Computed values

Task: estimate the r2SCAN result for triclinic ZnInGaSeS₃ (space group P1, triclinic).
Answer: average Zn Bader charge 0.93 e, average In Bader charge 1.30 e, average Ga Bader charge 1.26 e, average Se Bader charge -0.75 e and average S Bader charge -0.91 e

Task: estimate the rev-vdW-DF2 result for Cs3K2AuAs2 (space group R-3m).
Answer: theoretical width of the largest electronic gap close to E_F 0.806 eV and theoretical HOMO-LUMO gap 0.806 eV

Q: What does HSE06 give for Au substituting for Ag in MgLaAg2 (space group P63/mmc) (1 in 16) (remark: doubtful: it includes the strain energy of another functional's geometry)?
A: The ΔE_sub is -1.00 eV.

Task: estimate the r2SCAN result for DyPt2Si (space group Pnma).
Answer: (1/ρ)(dρ/dT) at 300 K 0.36 % per K, resistivity ρ at T = 77 K 13 micro-ohm cm, 8 nm wire resistivity at 300 K along the best of three axes 84 micro-ohm cm, current-weighted average electron MFP ⟨ℓ⟩ at 300 K 4.0 nm, Drude scattering time τ at 300 K 9.1 fs and electronic thermal conductivity LσT at 300 K (Wiedemann–Franz) 11 W/(m·K)

Task: estimate the r2SCAN result for Co₅₉B₂₆Fe₁₅ metallic glass (remark: a learned potential made the glass; this method failed its lab check).
Answer: lattice thermal conductivity at 300 K 0.89 W/(m·K)

Task: estimate the r2SCAN+U shifted to the HSE06 gap result for CaMn₂O₄ marokite.
Answer: refractive index n along [100] at λ = 589 nm 2.19, refractive index for 589 nm light polarised parallel to the b-axis 2.28 and refractive index for 589 nm light polarised parallel to the c-axis 2.28
In experiments on it, the refractive index is 2.42 (marokite, single crystal, at 589 nm, greatest principal value, approximate value) and the refractive index is 2.42 (marokite, single crystal, at 589 nm, middle principal value, approximate value).

Task: estimate the HSE06 + spin-orbit coupling result for GaN/In0.375Al0.625N on ZnO(10−10).
Answer: theoretical bandgap of GaN 3.05 eV and theoretical bandgap of In₀.₃₇₅Al₀.₆₂₅N 2.91 eV

Task: estimate the r2SCAN+U and HSE06 result for Sr4CoMn2O9 (space group P1).
Answer: max. thickness-shear k² 1.2 %, maximum effective transverse piezoelectric stress constant of a clamped thin film 0.50 C/m2 and highest figure of merit for piezoelectric energy harvesting 1.5 GPa

Task: estimate the r2SCAN+rVV10 result for tetragonal Sr₂Ag₃InSb₄ (space group P-4m2, tetragonal).
Answer: average interband dielectric loss factor ε″ over the 800–2500 nm band 8.5

Task: estimate the r2SCAN+rVV10 result for hexagonal RbBaSb (space group P6₃/mmc, hexagonal).
Answer: electron effective mass 0.32 mₑ

Q: What does PBEsol give for rhombohedral Ta₅Ni₈ (10-11) (space group R-3m, rhombohedral) (8.1 Å slab)?
A: The work function is 4.60 eV.

Q: What does r2SCAN give for tetragonal BaCoZnGa₂ (space group P4/mmm, tetragonal)?
A: The μ_0M_s is 0.097 T and the spin polarization ratio at the Fermi level is 13 %.

Q: What does HSE06 give for the N-Si pair (N_C–Si_C) in cubic C (space group Fd-3m, cubic)?
A: The donor level (+/0) above E_v is 3.41 eV, the donor level (+/0) below E_c is 1.89 eV, the acceptor level (0/-) above E_v is 4.18 eV and the acceptor level (0/-) below E_c is 1.12 eV.

Task: estimate the r2SCAN result for Cs2MoOCl5 (space group I4mm).
Answer: lattice parameter along the a axis 7.258 Å and c lattice constant 10.35 Å

Task: estimate the r2SCAN result for monoclinic Co₂₃Rh₂₄CdAs₂₄ (space group Pm, monoclinic) (remark: the magnetic order is undecided).
Answer: maximum local magnetic moment 1.24 μB, μ_0M_s 0.21 T, magnitude of the spin polarisation of the Fermi-level density of states 43 % and magnetic energy difference ΔE = E_other − E_FM (lowest-energy other order) 3 meV per magnetic atom

Q: What does r2SCAN give for monoclinic Fe₃RhAs₈ (space group P2/m, monoclinic)?
A: The electron occupation of the 4p subshell per arsenic atom is 3.4 and the arsenic 4p band centre (filled states only, Fermi level at zero) is -3.92 eV.

Q: What does r2SCAN give for orthorhombic La₃Pd₂Al₉ (space group Immm, orthorhombic)?
A: The Im ε_inter at ħω = 3 eV is 13 and the Im ε_inter at ħω = 5 eV is 8.9.

Q: What does r2SCAN+rVV10 give for amorphous Si90H10 at 2.313 g/cm³ (remark: a learned potential made the glass)?
A: The 300 K min. thermal conductivity (Cahill-Pohl) is 1.1 W/(m·K), the high-temperature k_min from the Cahill model is 1.3 W/(m·K), the longitudinal elastic wave speed is 7.49 km/s and the shear wave speed is 4.24 km/s.

Task: estimate the r2SCAN result for orthorhombic Y₂Ni₃ (space group Cmce, orthorhombic).
Answer: elastic Debye temperature θ_D 257.9 K

Q: What does r2SCAN+rVV10 give for monoclinic LiUI₄ (space group C2/m, monoclinic)?
A: The electron affinity of the monolayer is 3.74 eV, the monolayer thickness excluding van der Waals radii is 3.70 Å, the basal spacing of the crystal is 7.01 Å and the shortest interlayer contact is 4.25 Å.

Q: What does MACE-MPA-0 (machine-learned potential) give for monoclinic Zn₃Pt₆CoNi₂ (space group C2/m, monoclinic)?
A: The volume is 14.0 A^3/atom.

Task: estimate the r2SCAN result for RbKCa2Sb2 (space group P4mm).
Answer: volume 40.3 A^3/atom

Q: What does r2SCAN give for orthorhombic ZrTiCo₁₁ (space group Imm2, orthorhombic)?
A: The plasma frequency is 2.73 eV, the r.m.s. Fermi speed is 2.22 ×10⁵ m/s, the figure of merit ρ_0λ is 18.2 ×10⁻¹⁶ Ω m², the ħω_p,min is 2.53 eV, the maximum Drude plasma frequency is 2.93 eV and the product of resistivity and electron mean free path along the most favourable axis is 16.8 ×10⁻¹⁶ Ω m².

Q: What does optB86b-vdW give for orthorhombic Pd₂Se₃ (space group Pmmn, orthorhombic)?
A: The ρ is 6.31 g cm⁻³, the decomposition energy ΔE_d (compound minus competing phases) is 56 meV/atom and the density of states at the Fermi energy is 0.11 per eV per atom.

Task: estimate the r2SCAN result for tetragonal VCoRu₂ (space group P4/mmm, tetragonal).
Answer: C_abs/V of a small sphere in water (400–700 nm) 6.8 μm²/μm³ and C_abs/V of a small sphere in water (700–1350 nm) 2.4 μm²/μm³

Task: estimate the r2SCAN+U result for triclinic Hg₃MoSe₂F₆ (space group P-1, triclinic).
Answer: electron occupation of the 5d subshell per mercury atom 9.9, occupied Hg 5d band center relative to the valence band maximum -6.48 eV, electron occupation of the 4d subshell per molybdenum atom 3.4, occupied Mo 4d band center relative to the valence band maximum -3.84 eV, electron occupation of the 4p subshell per selenium atom 4.6 and occupied Se 4p band center relative to the valence band maximum -2.89 eV

Task: estimate the r2SCAN+rVV10 result for SrAl2Se4 (space group Cccm) (at 300 K).
Answer: cubic anharmonic force as a percentage of the harmonic force at classical thermal displacements 17, Γ_4ph as a percentage of Γ_total for heat-carrying phonons 7 and percentage contribution of tunneling to thermal conductivity 5

Task: estimate the r2SCAN result for the neutral O vacancy in scheelite-type BiAsO₄.
Answer: total magnetic moment change ΔM upon vacancy formation 0.00 μB

Q: What does PET-OMAD-S+D3(BJ) (machine-learned potential) give for CdHgS2 (space group P3m1) (3 + 3 superlattice)?
A: The κ_l,avg (300 K) is 1.219 W/(m·K), the κ_L perpendicular to c at 300 K is 1.478 W/(m·K), the lattice thermal conductivity κ_L along c at 300 K is 0.702 W/(m·K) and the average κ_L at 300 K (isotopically pure) is 1.239 W/(m·K).

Task: estimate the HSE06 result for monoclinic ZrMo₂N₄ (space group Cc, monoclinic).
Answer: theoretical band gap E_g 1.34 eV

Q: What does MACE-MPA-0 (machine-learned potential) give for rhombohedral Pb₆HgSTe₆ (space group R3m, rhombohedral)?
A: The volume is 33.3 A^3/atom.

Q: What does HSE06 give for tetragonal ZnAu (space group P4/mmm, tetragonal) (in the unit cell of TaAu)?
A: The elastic tensor component C13 is 63.22 GPa, the elastic tensor component C33 is 78.04 GPa, the elastic tensor component C44 is 16.69 GPa, the isotropic Poisson ratio (VRH) is 0.415, the polycrystalline longitudinal sound velocity is 2.727 km/s and the v_t (polycrystal) is 1.042 km/s.